We ran LDA+U on Mo$_2$FeKO$_8$ (P$\bar{3}$m1) (remark: other calculations of this phase find no net moment) and found that its net moment per formula unit is 5.00 μB.